DFT results

Q: What does r2SCANh give for wolframite-type MgMoO4?
A: The magnetic moment is 0.0 μB/atom.

Q: What does r2SCAN give for FeNi4Pt7 [P-1]?
A: The magnetic moment is 0.8 μB/atom.

Task: estimate the PBEsol result for Fe3Cu2 [P-3m1].
Answer: magnetic moment 1.6 μB/atom

Task: estimate the PBE0 result for Na3O6Sr2Ta [C2/m].
Answer: magnetic moment 0.0 μB/atom

Q: What does r2SCAN give for Ir3Zn [Imm2]?
A: The magnetic moment is 0.0 μB/atom.

Q: What does PBEsol give for CsF5MnRb [Pmmm]?
A: The magnetic moment is 0.5 μB/atom.

Q: What does HSE06 give for Cu2Fe5Pd [Imm2]?
A: The magnetic moment is 1.9 μB/atom.

Task: estimate the HSE06 result for CrPdPt2 [P4/mmm].
Answer: magnetic moment 0.7 μB/atom

Q: What does r2SCAN+rVV10 give for Br8H2NaOs [C2/m]?
A: The magnetic moment is 0.0 μB/atom.

Q: What does r2SCAN+rVV10 give for AgCl9Hg2Rb3 [P-3m1]?
A: The magnetic moment is 0.0 μB/atom.

Task: estimate the r2SCAN result for CoS8V3 [P6_3mc].
Answer: magnetic moment 0.2 μB/atom

Q: What does r2SCAN+U give for CuO6P2 [C2/c]?
A: The magnetic moment is 0.0 μB/atom.

Q: What does r2SCAN+rVV10 give for NaSnCl3 [R3c]?
A: The magnetic moment is 0.0 μB/atom.

Task: estimate the r2SCAN result for L21 Fe2SiV.
Answer: magnetic moment 0.0 μB/atom

Q: What does PBEsol give for Mg10GdY [C2/m]?
A: The magnetic moment is 0.6 μB/atom.

Q: What does r2SCAN give for Na3MnNp3S8 [R-3m]?
A: The magnetic moment is 1.0 μB/atom.